DFT results

Tb2O3 (space group Ia-3)
functional: r2SCAN
ε$_{∞}$: 3.83
ε$_{ion}$: 9.24
optical index n: 1.96
birefringence: 0.000
R (below E$_{g}$): 0.105
electronic dipole polarizability: 8.81 Å³ per formula unit
expt.: electronic permittivity = 4.5 (cubic C-type), refractive index = 1.94 (ceramic)

AuOCl (space group R-3)
functional: HSE06
ε$_{∞}$: 4.90
optical index n: 2.21
birefringence: 0.166
R (below E$_{g}$): 0.143
electronic dipole polarizability: 7.86 Å³ per formula unit

h-YInO$_{3}$
functional: HSE06
ε$_{∞}$: 3.79
optical index n: 1.95
birefringence: 0.030
R (below E$_{g}$): 0.103
electronic dipole polarizability: 8.06 Å³ per formula unit

Cs$_{2}$S$_{5}$ (space group P2$_{1}$2$_{1}$2$_{1}$)
functional: r2SCAN and r2SCAN+rVV10
ε$_{∞}$: 3.79
ε$_{ion}$: 2.28
optical index n: 1.95
birefringence: 0.138
R (below E$_{g}$): 0.103
electronic dipole polarizability: 25.1 Å³ per formula unit

CrWO$_{4}$ (space group Cmmm)
functional: HSE06
ε$_{∞}$: 5.94
optical index n: 2.44
birefringence: 0.117
R (below E$_{g}$): 0.175
electronic dipole polarizability: 9.53 Å³ per formula unit

BaCaGeO$_{4}$ (space group P2$_{1}$/m)
functional: r2SCAN
remark: has imaginary modes
ε$_{∞}$: 3.17
optical index n: 1.78
birefringence: 0.058
R (below E$_{g}$): 0.079
electronic dipole polarizability: 11.3 Å³ per formula unit
highest longitudinal-optic (LO) polar mode frequency: 832 cm-1

W$_{3}$Te$_{2}$Se$_{4}$ (space group P-6m2)
functional: r2SCAN and r2SCAN+rVV10
ε$_{∞}$: 12.4
ε$_{ion}$: 0.34
optical index n: 3.52
birefringence: 1.501
R (below E$_{g}$): 0.311
electronic dipole polarizability: 38.9 Å³ per formula unit

cubic double perovskite Sr$_{2}$MgWO$_{6}$
functional: r2SCAN
remark: has imaginary modes
ε$_{∞}$: 4.06
optical index n: 2.01
birefringence: 0.000
R (below E$_{g}$): 0.113
electronic dipole polarizability: 14.9 Å³ per formula unit
highest longitudinal-optic (LO) polar mode frequency: 785 cm-1

LiNb$_{3}$O$_{8}$ (space group P2$_{1}$/c)
functional: r2SCAN0
ε$_{∞}$: 4.55

RbAu(SeO4)2 (space group C2/m)
functional: r2SCAN
ε$_{∞}$: 3.31
ε$_{ion}$: 3.20
optical index n: 1.82
birefringence: 0.438
R (below E$_{g}$): 0.084
electronic dipole polarizability: 19.7 Å³ per formula unit

RhV3S6 (space group P-1)
functional: r2SCAN+U and PBEsol+U
ε$_{∞}$: 24.4
ε$_{ion}$: 4.45
optical index n: 4.94
birefringence: 0.823
R (below E$_{g}$): 0.440
electronic dipole polarizability: 36.4 Å³ per formula unit

Ca$_{2}$NiSbO$_{6}$ (space group P-1)
functional: r2SCAN+U and HSE06
ε$_{∞}$: 5.10
ε$_{ion}$: 10.3
optical index n: 2.26
birefringence: 0.250
R (below E$_{g}$): 0.149
electronic dipole polarizability: 15.7 Å³ per formula unit